First-principles data

Within r2SCAN meta-GGA, non-crystalline Fe₃₉Co₃₁B₂₀Al₁₀ (remark: a learned potential made the glass; this method failed its lab check) is found to have a κ_lat at T = 300 K of 0.87 W/m·K.
amorphous Fe65Hf19B16 was studied in r2SCAN meta-GGA (remark: a learned potential made the glass; this method failed its lab check), where its κ_lat at T = 300 K equals 0.52 W/m·K.